Calculated properties

Crystal; Symmetry; System; Theory; Remark; Result; measured
HfS2.667Se0.333; P21/m; random mixed crystal; DFT-HSE06; -; "calculated band gap with spin-orbit coupling 1.89 eV; calculated least direct gap 1.97 eV; calculated gap bowing 0.27 eV"; -
SrGa3AlO7; C2/c; random alloy; DFT-HSE06; -; "calculated band gap with spin-orbit coupling 4.62 eV; calculated gap bowing 0.19 eV"; -
ordered Hf2Se2.5S0.5; C2/m; -; DFT-r2SCAN; -; calculated band gap with spin-orbit coupling 0.00 eV; -
HfRuP; P-62m; -; DFT-r2SCAN; -; calculated band gap with spin-orbit coupling 0.00 eV; band gap 0 eV (hexagonal Fe2P type, a metal, no gap)
AgSc0.767In0.233O2; R-3m; random mixed crystal; DFT-HSE06; -; "calculated band gap with spin-orbit coupling 3.10 eV; least direct gap at the points calculated 4.37 eV; calculated gap bowing 0.41 eV"; -
Bi2InS4; Pbam; -; r²SCAN+rVV10; -; calculated band gap with spin-orbit coupling 0.00 eV; -
Nb3V2W3; Immm; -; DFT-r2SCAN; -; calculated band gap with spin-orbit coupling 0.00 eV; -
PtCu2Au5; Pbam; -; DFT-r2SCAN; -; calculated band gap with spin-orbit coupling 0.00 eV; -
Ba2CaMg3Sn4; P-4m2; -; DFT-r2SCAN; -; calculated band gap with spin-orbit coupling 0.00 eV; -
YbPdPb; P-62m; -; DFT-r2SCAN; -; calculated band gap with spin-orbit coupling 0.00 eV; -
SrPdCuSb2; I-4m2; -; DFT-r2SCAN; -; calculated band gap with spin-orbit coupling 0.00 eV; -
Cr2IrN; R3m; -; DFT-r2SCAN; -; calculated band gap with spin-orbit coupling 0.00 eV; -
Au3Al; C2/m; -; DFT-r2SCAN; -; calculated band gap with spin-orbit coupling 0.00 eV; -
BN0.875P0.125; P63/mmc; random alloy; DFT-HSE06; The cell didn't keep the structure that is given, since its atoms moved up to 1.7 Å from their sites, so its values are those of a distorted form; calculated band gap with spin-orbit coupling 4.47 eV; -
Ti4Ir7Sn6; Im-3m; -; DFT-r2SCAN; -; calculated band gap with spin-orbit coupling 0.00 eV; -
Zr2CuSb3; P-4m2; -; DFT-HSE06; -; calculated band gap with spin-orbit coupling 0.00 eV; -
Hf2Zr2N3; C2/m; -; DFT-r2SCAN; -; calculated band gap with spin-orbit coupling 0.00 eV; -